Simulation summary

(104)-oriented Al₄PdTi₃ surface [P4/mmm, tetragonal]
functional: the study of adsorption in HSE06 (starting from r2SCAN's structures)
adsorption energy of H by HSE06: -1.12 eV
adsorption energy of N by HSE06: -2.32 eV
adsorption energy of H less that of N by HSE06: 1.198 eV

(0001)-oriented CaP₂Zn₂ surface [P-3m1, trigonal]
functional: the study of adsorption in HSE06 (starting from r2SCAN+rVV10's structures)
remark: at this coverage
adsorption energy of H by HSE06: 1.72 eV